DFT results

## monoclinic In2Ge2O7(010) deposited on trigonal Mg4Ta2O9(0001)
r2SCAN+rVV10 with HSE06 band edges results
band offset VBM(In2Ge2O7) − VBM(Mg4Ta2O9): -0.150 eV
band offset CBM(In2Ge2O7) − CBM(Mg4Ta2O9): -2.16 eV

## orthorhombic Bi2TeO6(010) deposited on cubic ZnS(100)
r2SCAN+rVV10 with HSE06 band edges results
band offset VBM(Bi2TeO6) − VBM(ZnS): -1.71 eV
band offset CBM(Bi2TeO6) − CBM(ZnS): -2.15 eV

## PbFCl-type BaHBr(001) deposited on cubic SrTiO3(100)
r2SCAN+rVV10 with HSE06 band edges results
band offset VBM(BaHBr) − VBM(SrTiO3): 0.79 eV
band offset CBM(BaHBr) − CBM(SrTiO3): 1.54 eV

## R-3c TeO3(01-12) on Fdd2 PtF4(010)
r2SCAN+rVV10 with HSE06 band edges results
band offset VBM(TeO3) − VBM(PtF4): -1.33 eV
band offset CBM(TeO3) − CBM(PtF4): -1.49 eV

## chalcopyrite MgGeP2(101) deposited on tetragonal AgGaSe2(101), lattice match 3
r2SCAN+rVV10 results
remark: this method missed its lab check
band offset VBM(MgGeP2) − VBM(AgGaSe2): -0.21 eV
band offset CBM(MgGeP2) − CBM(AgGaSe2): 0.65 eV

## trigonal Pr2O3(0001) deposited on trigonal SrSb2O6(11-20)
r2SCAN+rVV10 with HSE06 band edges results
remark: 4f levels left out
band offset VBM(Pr2O3) − VBM(SrSb2O6): 0.79 eV
band offset CBM(Pr2O3) − CBM(SrSb2O6): 1.13 eV

## cubic GaAs(100) deposited on cubic CuBr(100), lattice match 2
HSE06 results
remark: not checked against measurements
band offset VBM(GaAs) − VBM(CuBr): -0.19 eV
band offset CBM(GaAs) − CBM(CuBr): -1.04 eV
observed: the interface of GaAs with CuBr: valence band offset 0.85 eV (GaAs's edge is the higher, photoemission), conduction band offset 0.74 eV (in size, photoemission)

## zircon-type ZrSiO4(110) deposited on cubic NaF(100)
r2SCAN+rVV10 with HSE06 band edges results
band offset VBM(ZrSiO4) − VBM(NaF): 1.10 eV
band offset CBM(ZrSiO4) − CBM(NaF): -1.24 eV

## Cmce P(010) on Fm-3m SrCl2(111)
r2SCAN+rVV10 with HSE06 band edges results
band offset VBM(P) − VBM(SrCl2): 3.48 eV
band offset CBM(P) − CBM(SrCl2): -2.78 eV

## F-43m AgI(110) on P-4m2 InGaSb2(100) [zincblende (110)], fit 3
r2SCAN+rVV10 results
remark: this method missed its lab check
band offset VBM(AgI) − VBM(InGaSb2): -0.69 eV
band offset CBM(AgI) − CBM(InGaSb2): 1.01 eV

## tetragonal BaHI(001) deposited on rhombohedral MgCO3(10-14)
r2SCAN+rVV10 with HSE06 band edges results
band offset VBM(BaHI) − VBM(MgCO3): 2.39 eV
band offset CBM(BaHI) − CBM(MgCO3): -1.27 eV

## tetragonal Ga2AsP(100) [zincblende (110)] deposited on cubic InSb(110)
r2SCAN+rVV10 with HSE06 band edges results
band offset VBM(Ga2AsP) − VBM(InSb): -0.50 eV
band offset CBM(Ga2AsP) − CBM(InSb): 1.17 eV